Calculated properties

With r²SCAN+rVV10, we obtain for ScPuCl6 (space group C2/m) an on-site magnetic moment m_Pu of 4.69 Bohr magnetons.

Calculations on Li3Ta7O19 (space group P63/m, hexagonal) with r²SCAN yield a m_e* of 0.82 m_0.

Calculations on K2Sc2As2O (space group I4/mmm, tetragonal) with r²SCAN yield an electron effective mass m_n* (density of states) of 0.95 m_0, a N_c at 300 K of 2.3e+19 cm^-3, an E_CB2 − E_CB1 of 1.17 eV, a hole effective mass m_h* of 0.91 m_0, a hole DOS mass m_dh of 2.5 m_0 and a VB effective density of states at 300 K of 1e+20 cm^-3.

Calculations on MoPt9Zn2 (space group P4/mmm) with r²SCAN yield an unscreened plasma frequency of 3.82 eV, a v_F,rms of 3.40 ×10⁵ m/s, a product of electrical resistivity ρ and carrier mean free path λ of 12.7 ×10⁻¹⁶ Ω m², a smallest principal plasma frequency of 2.62 eV, a largest intraband plasma frequency of 4.30 eV and a resistivity–mean free path product along the best axis of 10.2 ×10⁻¹⁶ Ω m².

With r²SCAN, we obtain for Sc4BiP3 (space group P63/mmc, hexagonal) a partial DOS of Sc 3d states at E_F per eV and Sc atom of 0.35, a partial DOS of Bi 6s states at E_F per eV and Bi atom of 0.005, a partial DOS of Bi 6p states at E_F per eV and Bi atom of 0.56 and a partial DOS of P 3p states at E_F per eV and P atom of 0.042.

Calculations on Ca3Sn2As2Se2 (space group P-3m1, trigonal) with r²SCAN+rVV10 yield a shear modulus of 37 GPa and a Young's modulus of 90 GPa.

Calculations on Ga4In3P5As2 (space group R3m, rhombohedral) ((0001) biaxial strain, ε = +1.5%) with PBEsol yield an average volume per atom of 24 Å3/atom.

With optB86b-vdW, we obtain for wolframite InTaO4 (space group P2/c, monoclinic) an enthalpy of formation of -2.5 eV atom⁻¹.

Calculations on ZrSbSe (space group Immm) with r²SCAN yield a Zr 4d orbital occupancy per atom of 2.9, a centre of gravity of the occupied Zr 4d states with respect to the Fermi energy of -2.69 eV, a Sb 5s orbital occupancy per atom of 1.6, a centre of gravity of the occupied Sb 5s states with respect to the Fermi energy of -9.52 eV, a Sb 5p orbital occupancy per atom of 3.4 and a centre of gravity of the occupied Sb 5p states with respect to the Fermi energy of -2.98 eV.

With PBEsol, we obtain for Zn4S3Te (space group R3m) (-3% uniaxial strain along [0001]) a minimum optical phonon frequency ω_min at the Γ point (imaginary modes negative) of 37.44 1/cm.

Calculations on LaCo2Ni3 (space group Cmmm, orthorhombic) with r²SCAN yield an enthalpy of formation of -0.1 eV atom⁻¹.

With r²SCAN+rVV10 with HSE06 band edges, we obtain for a cubic CoSi(100) contact on tetragonal AgTaF6(001) (remark: this method failed a lab check: a barrier's change between two metals on one substrate) an n-SBH of 2.00 eV and a p-SBH of 3.19 eV.

With r²SCAN, we obtain for Ag3PdF6 (space group P21/c, monoclinic) a distance to the convex hull of 7 meV atom⁻¹, a cohesive energy of 3.12 eV atom⁻¹ and a density ρ of 6.26 g/cm3.

Calculations on Ta3Fe2Au (space group P4/mmm, tetragonal) with BLYP (remark: doubtful: it includes the strain energy of another functional's geometry) yield an enthalpy of formation of 0.0 eV atom⁻¹.

Calculations on Pd7Se4 (space group P21212, orthorhombic) with r²SCAN yield a total magnetic moment per atom of 0.0 Bohr magnetons per atom.

With r²SCAN, we obtain for Ho2Rh3Ge5(010) (space group Ibam, orthorhombic) a WF of 4.2 eV.

With r²SCAN+rVV10 with HSE06 band edges, we obtain for O on S's site in r-BS (space group R-3m) (in the growth that favours it most) a ΔE_f(q = 0) with the Fermi energy at the VBM of 1.99 eV, a ΔE_f(q = -1) with the Fermi energy at the VBM of 4.31 eV and a ΔE_f(q = -2) with the Fermi energy at the VBM of 8.20 eV.

Calculations on Cs3In2F9 (space group P-3m1, trigonal) with r²SCAN with spin–orbit coupling yield a magnitude of the valence-band spin splitting of 0.00 meV, a valence-band spin-splitting coefficient α of 0.00 eV Å, a magnitude of the conduction-band spin splitting of 0.00 meV and a conduction band spin splitting parameter α_c of 0.00 eV Å.

With r²SCAN, we obtain for GdCuZn2 (space group Cmcm, orthorhombic) a total magnetic moment per atom of 1.9 Bohr magnetons per atom.

With r²SCAN, we obtain for BaPdGa3 (space group Cmcm, orthorhombic) a density of states at the Fermi level of 0.34 per eV per atom.

Calculations on Hf2ZrB6 (space group P6/mmm, hexagonal) with r²SCAN yield a magnitude of the Zr quadrupole coupling constant of 17.8 MHz and a Zr NQR frequency ν_NQR (highest line) of 5.33 MHz.

Calculations on YRuSi2 (space group P21/m, monoclinic) with r²SCAN yield a mean imaginary part of the interband dielectric function from 800 to 2500 nm of 21.

Calculations on PdPt3Te8 (space group R-3, rhombohedral) with PBEsol (remark: doubtful: differences from other cells or methods may come from unequal k-meshes, smearings or other settings) yield a B_0 of 103 GPa.

With r²SCAN+rVV10, we obtain for C18H14N2O3S (space group P-1, triclinic) a N 2p orbital occupancy per atom of 2.7, an occupied N 2p band center relative to the valence band maximum of -6.47 eV, a S 3p orbital occupancy per atom of 1.4 and an occupied S 3p band center relative to the valence band maximum of -8.35 eV.